Within r²SCAN+rVV10, Bi₂Sb₂TeSe₅ [P1̄] is found to have a conventional cell volume of 1217 Å³ and a number of formula units Z of 4.
Within EAM (force field), TaAl₃ [P4/mmm] (remark: doubtful: it relaxed to a cell whose proportions differ from the given one's by over 8%) is found to have a conventional cell volume of 68.72 Å³ and a number of formula units Z of 1.
Within PBEsol, RuNiAl2 [P4/mmm] is found to have a conventional cell volume (4 atoms) of 50.13 Å³.
Within r2SCAN, KNbTeO₆ [Ima2] is found to have a conventional cell volume (36 atoms) of 547.6 Å³.
Within HSE06+D3, C₁₃H₉BrN₂O₂Se [P2₁/c] is found to have a conventional cell volume of 1273 Å³ and a number of formula units Z of 4.
SbSeI [Pnma] was studied in PBE+D3(BJ), where its conventional cell volume (12 atoms) equals 368.4 Å³.
Within PBEsol, Sc₄Ag₂NiAl [R3̄m] is found to have a conventional cell volume (hexagonal axes) of 438.5 Å³ and a number of formula units Z of 3.
Within LDA, SrMgSi₄ [P6/mmm] is found to have a conventional cell volume of 111.5 Å³ and a number of atoms in the cell of 6.
Within MS2, VIr3 [Pm-3m] is found to have a conventional cell volume of 54.48 Å³ and a number of formula units Z of 1.
YbB₄O₇ [Pmn2₁] was studied in r2SCAN, where its conventional cell volume equals 194.9 Å³ and its number of formula units Z equals 2.
NbSiC2 [R3m] was studied in PBE, where its conventional cell volume (hexagonal axes, 12 atoms) equals 150.7 Å³.
Within r2SCAN, Li₂MnClF₄ [C2/m] is found to have a conventional cell volume (Z = 2) of 205.8 Å³ and a volume per atom of 12.86 Å³.
Within r2SCAN, ScAsS₃ [P2₁/m] is found to have a conventional cell volume (10 atoms) of 222.7 Å³.
CuHg₂InTe₄ [I4̄2m] was studied in PET-OMAD-S (machine-learned potential), where its conventional cell volume (Z = 2) equals 513.6 Å³ and its volume per atom equals 32.10 Å³.
Within vdW-DF-cx, RuPd₂NiGe₂ [P4̄m2] is found to have a conventional cell volume (6 atoms) of 86.50 Å³.
Within PET-OMat-S (machine-learned potential), ScZr₂N₃ [P3̄m1] is found to have a conventional cell volume (Z = 1) of 71.54 Å³.
TiC [P6₃mc] was studied in MACE-MPA-0 (machine-learned potential), where its conventional cell volume (12 atoms) equals 134.4 Å³.
Within PBEsol, Cu₂GeP₂ [I4̄2d] is found to have a conventional cell volume of 321.5 Å³, a number of atoms in the cell of 20 and a volume per atom of 16.08 Å³.
GaAlInP₂As [Cm] was studied in r2SCAN, where its conventional cell volume equals 548.9 Å³, its number of formula units Z equals 4 and its volume per atom equals 22.87 Å³.
Within r2SCAN, CrVS₃ [R3̄] is found to have a conventional cell volume (hexagonal axes, Z = 6) of 519.6 Å³ and a volume per atom of 17.32 Å³.
MgIn₈ [I4/mmm] was studied in PET-OMAD-S (machine-learned potential) (remark: doubtful: it relaxed to a cell whose proportions differ from the given one's by over 8%), where its conventional cell volume (18 atoms) equals 448.2 Å³.
Within PBEsol, NiAuSn₈ [C222] is found to have a conventional cell volume (20 atoms) of 470.1 Å³.
L12 LaPb₃ was studied in PBEsol, where its conventional cell volume (Z = 1) equals 116.2 Å³.
double perovskite Cs2AgSbBr6 [Fm-3m] was studied in PBE+D3, where its conventional cell volume equals 1451 Å³ and its number of formula units Z equals 4.